First-principles data

DFT-r2SCAN run on intermetallic Mg₈PdIn₂ (#71) finished: interband ε2 (3 eV) = 8.2, interband ε2 (5 eV) = 2.1
DFT-r2SCAN run on Zr₄C₃N (#221) finished: interband ε2 (3 eV) = 9.9, interband ε2 (5 eV) = 10
DFT-r2SCAN run on ScPd8Al2 (Immm) finished: interband ε2 (0.5 eV) = 59, interband ε2 (0.75 eV) = 44, interband ε2 (1 eV) = 36, interband ε2 (1.25 eV) = 27, interband ε2 (1.5 eV) = 25, interband ε2 (2 eV) = 20
DFT-r2SCAN run on intermetallic Ce₃Ga (#221) finished: interband ε2 (0.5 eV) = 69, interband ε2 (0.75 eV) = 67, interband ε2 (1 eV) = 62, interband ε2 (1.25 eV) = 60, interband ε2 (1.5 eV) = 38, interband ε2 (2 eV) = 30